Task: estimate the r2SCAN+D3(BJ) result for H2P2ZrO6 (P-3m1, No. 164).
Answer: unit cell volume (11 atoms) 136.9 Å³

Task: estimate the r²SCAN result for MoNi (P21/m).
Answer: unit cell volume (4 atoms) 51.54 Å³

Q: What does r²SCAN give for Au6In3Sb2 (P21/c)?
A: The unit cell volume is 491.4 Å³, the number of formula units Z is 2 and the volume per atom is 22.33 Å³.

Task: estimate the PBEsol result for SnGe (P63mc).
Answer: unit cell volume (8 atoms) 228.4 Å³

Task: estimate the PBEsol result for NbMo2O3 (P4/mmm).
Answer: unit cell volume (Z = 1) 69.84 Å³

Q: What does PBE give for InBNSb (R3m, No. 160)?
A: The unit cell volume (hexagonal axes) is 213.7 Å³, the number of atoms in the cell is 12 and the volume per atom is 17.81 Å³.

Q: What does PBEsol give for MgAl2HfN4 (P2/m, No. 10)?
A: The unit cell volume (Z = 1) is 77.10 Å³.

Task: estimate the r²SCAN result for Hf3BN2 (Immm, No. 71).
Answer: unit cell volume 148.1 Å³, number of atoms in the cell 12 and volume per atom 12.34 Å³